At the r2SCAN+rVV10 level, rhombohedral Cl2 H1 La1 [R3m, no. 160] shows a volume of the unit cell (hexagonal axes) of 271.4 Å³, a number of formula units Z of 3 and a volume per atom of 22.62 Å³.
According to DFT-HSE06, orthorhombic Co4 Hf1 Si4 Zr1 [Cmmm, no. 65] has a unit cell volume of 260.8 Å³ and a number of atoms in the cell of 20.